{"compound": "Cu2TiO4", "space_group": "Imma, orthorhombic", "method": "r2SCAN+U", "total magnetic moment per formula unit [μB]": 2.00}
{"compound": "Zr2CoAs2", "space_group": "P63/mmc", "method": "DFT-PBEsol", "remark": "the magnetic order is undecided", "total magnetic moment per formula unit [μB]": 0.53}
{"compound": "Cs5Co9ZnAs10", "space_group": "I-4, tetragonal", "method": "DFT-r2SCAN", "total magnetic moment per formula unit [μB]": 0.00}
{"compound": "germanium(IV) oxide", "space_group": "P321, trigonal", "method": "DFT-HSE06", "total magnetic moment per formula unit [μB]": 0.00}
{"compound": "V2Ni3", "space_group": "Cmcm, orthorhombic", "method": "DFT-r2SCAN", "remark": "other calculations of this phase find no net moment", "total magnetic moment per formula unit [μB]": 1.93}
{"compound": "C2H12Cl4N4O2OsS2", "space_group": "P-4", "method": "r2SCAN+rVV10", "total magnetic moment per formula unit [μB]": 0.00}
{"compound": "Ge2ICl3", "space_group": "Pm, monoclinic", "method": "r2SCAN+rVV10", "total magnetic moment per formula unit [μB]": 0.00}
{"compound": "BiRhO4", "space_group": "I4_1md, tetragonal", "method": "DFT-r2SCAN", "total magnetic moment per formula unit [μB]": 0.00}
{"compound": "LiAgPbMnCl6", "space_group": "R3, rhombohedral", "method": "PBEsol+SOC", "remark": "another spin order may be lower", "total magnetic moment per formula unit [μB]": 5.00}
{"compound": "NiFe", "space_group": "R-3m", "method": "DFT-r2SCAN", "total magnetic moment per formula unit [μB]": 3.43}
{"compound": "ZnThTeO6", "space_group": "Pna2_1, orthorhombic", "method": "DFT-HSE06", "total magnetic moment per formula unit [μB]": 0.00}
{"compound": "Ce(TeO3)2", "space_group": "P2_1/c, monoclinic", "method": "DFT-r2SCAN", "total magnetic moment per formula unit [μB]": 0.00}
{"compound": "RbHfAsSe", "space_group": "R3m, rhombohedral", "method": "DFT-r2SCAN", "total magnetic moment per formula unit [μB]": 0.00}
{"compound": "Rb2WCl6", "space_group": "I4/mmm, tetragonal", "method": "HSEsol", "total magnetic moment per formula unit [μB]": 0.00}
{"compound": "Ba2CrAsO6", "space_group": "Fm-3m", "method": "PBE+U", "total magnetic moment per formula unit [μB]": 0.00}
{"compound": "CoFeCl4", "space_group": "Imma, orthorhombic", "method": "r2SCAN+U", "total magnetic moment per formula unit [μB]": 7.00}